Computed values

## rhombohedral Sc₁₂NbC₇ (space group No. 148)
r2SCAN results
energy above hull: 29 meV/atom
cohesive energy: 5.99 eV/atom
states at Fermi level: 0.52 per eV per atom
unenhanced Sommerfeld coefficient: 24.4 mJ/(mol K²)
density: 3.60 g/cm³

## rhombohedral K₃Mn₂O₈ (space group No. 166)
r²SCAN+U results
energy above hull: 41 meV/atom
states at Fermi level: 0.29 per eV per atom
unenhanced Sommerfeld coefficient: 9.0 mJ/(mol K²)
density: 2.95 g/cm³

## orthorhombic Ac₃GaSi₃ (space group No. 44)
r2SCAN results
energy above hull: 6 meV/atom
cohesive energy: 4.59 eV/atom
states at Fermi level: 0.44 per eV per atom
unenhanced Sommerfeld coefficient: 7.21 mJ/(mol K²)
density: 7.32 g/cm³
formation energy with spin-orbit coupling: -0.684 eV/atom

## tetragonal ordered Au₃In₀.₇₅Ga₀.₂₅ (space group No. 123)
r2SCAN results
energy above hull: 46 meV/atom
cohesive energy: 3.28 eV/atom
states at Fermi level: 0.32 per eV per atom
unenhanced Sommerfeld coefficient: 3.04 mJ/(mol K²)
density: 15.94 g/cm³
formation energy with spin-orbit coupling: -0.090 eV/atom

## monoclinic MgIr₂ (space group No. 12)
r2SCAN results
energy above hull: 96 meV/atom
cohesive energy: 5.56 eV/atom
states at Fermi level: 0.82 per eV per atom
unenhanced Sommerfeld coefficient: 5.82 mJ/(mol K²)
density: 15.25 g/cm³
formation energy with spin-orbit coupling: -0.238 eV/atom

## trigonal Mo₂Zn (space group No. 164)
r2SCAN results
energy above hull: 96 meV/atom
cohesive energy: 4.18 eV/atom
states at Fermi level: 0.32 per eV per atom
unenhanced Sommerfeld coefficient: 2.28 mJ/(mol K²)
density: 9.43 g/cm³

## orthorhombic Ba₂Ag₃Sn (space group No. 69)
r2SCAN results
energy above hull: 48 meV/atom
cohesive energy: 3.05 eV/atom
states at Fermi level: 0.48 per eV per atom
unenhanced Sommerfeld coefficient: 6.78 mJ/(mol K²)
density: 6.30 g/cm³
formation energy with spin-orbit coupling: -0.390 eV/atom

## triclinic Na₅Cu₃(PO₄)₄ (space group No. 2)
r2SCAN results
energy above hull: 22 meV/atom
cohesive energy: 4.74 eV/atom
states at Fermi level: 0.07 per eV per atom
unenhanced Sommerfeld coefficient: 4.8 mJ/(mol K²)
density: 3.45 g/cm³